Simulation summary

We ran r2SCAN on ordered TiFeIrIn0.5Ga0.5 [P-4m2] and found that its shear modulus is 63.9 GPa, its Young's modulus is 171 GPa, its Poisson ratio is 0.34, its density is 11 g/cm³, its hydrostatic bulk modulus is 178 GPa and its universal anisotropy index is 2.2.